DFT results

Q: What does r2SCAN give for Ta$_2$CuLaO$_7$Cl [P4/mmm, no. 123]?
A: The shear modulus of elasticity is 59.1 GPa, the E-modulus is 158 GPa, the lateral contraction ratio ν is 0.34, the theoretical density is 6.73 g/cm³, the B is 161 GPa and the universal anisotropy index A^U is 1.3.

Q: What does HSE06 give for ordered InAs$_{0.25}$P$_{0.75}$ [P$\bar{4}$3m, no. 215]?
A: The V/N is 26.4 Å³ per atom.

Q: What does r2SCAN give for TiWAl [Cmcm] (on the lattice of VWAl)?
A: The electronic DOS in a window of about ±0.2 eV centered on the Fermi energy is 0.716 states/eV per atom, the direction-averaged ω$_p$ is 4.668 eV and the orientationally averaged ρλ figure of merit is 9.819 10⁻¹⁶ Ω m².

Q: What does r2SCAN with HSE06 band edges give for a vacant O site in karrooite (magnesium dititanate) [Cmcm, no. 63] (8f site at (0, 0.05, 0.11)) (remark: further charges may be stable)?
A: The photoluminescence linewidth at 300 K for recombination of a valence-band hole with the defect in charge state +1 is 0.71 eV.

Task: estimate the r2SCAN+U result for MoInTl$_2$F$_6$ [Pmmn, no. 59].
Answer: d$_{NN}$(Mo–F) 2.04 angstrom, d$_{NN}$(In–F) 2.32 angstrom and d$_{NN}$(Tl–F) 2.65 angstrom

Q: What does PET-OMat-S (machine-learned potential) give for MnTiSb(11$\bar{2}$0) surface [P6$_3$/mmc, no. 194] (6.7 Å thick layer)?
A: The surface energy is 0.90 J/m².

Task: estimate the r2SCAN+rVV10 result for magnesium monosulfide [P6$_3$/m, no. 176].
Answer: EFG tensor eigenvalue V$_{zz}$ for Mg 1.03 ×10²¹ V/m², electric field gradient asymmetry η at the magnesium nucleus 0.56, abs(C$_Q$) for Mg 4.95 MHz, position of the highest-frequency peak in the magnesium NQR spectrum 1.41 MHz, EFG tensor eigenvalue V$_{zz}$ for S -1.24 ×10²¹ V/m² and electric field gradient asymmetry η at the sulfur nucleus 0.45

Task: estimate the r2SCAN result for PbGaV$_4$ [P4/mmm, no. 123].
Answer: reflectivity at 589 nm 51.25 %, index of refraction n for 589 nm light 4.034, index of refraction n for 193 nm light 1.517 and optical extinction coefficient at a wavelength of 193 nm 2.558

Task: estimate the r2SCAN+U result for tavorite lithium iron sulfate fluoride [P$\bar{1}$, no. 2].
Answer: max. phonon frequency 1245 cm⁻¹, highest zone-center longitudinal optical phonon frequency 1245 cm⁻¹, ⟨ω$_{ph}$⟩ 445 cm⁻¹, Θ$_D$ from the first moment of the phonon DOS 854 K, maximum phonon gap width Δω$_{max}$ 336 cm⁻¹ and phonon zero-point energy E$_{ZP}$ 82.8 meV atom⁻¹

Q: What does r2SCAN+rVV10 give for In2SnBi [Pmmn]?
A: The unscreened plasma energy of the conduction electrons is 7.20 eV, the minimum unscreened plasma energy over polarizations is 6.07 eV, the ħω of the lowest plasmon is 12.77 eV, the plasmonic FOM (−Re ε/Im ε) at 633 nm is 1.1, the solar-weighted absorptance of an optically thick sample is 19 % and the daylight transmittance of a 10 nm film is 12 %.

Task: estimate the r2SCAN+rVV10 result for a Ta (110) [Im$\bar{3}$m]/KNdS$_2$ (10$\bar{1}$4) [R$\bar{3}$m] junction.
Answer: shortest distance across the interface 2.51 angstrom and interface dipole (ID) 2.15 eV

Task: estimate the r2SCAN result for WYN$_3$ [Ama2, no. 40].
Answer: average on-site force constant of Y 157 N/m, average on-site force constant of W 693 N/m and average on-site force constant of N 278 N/m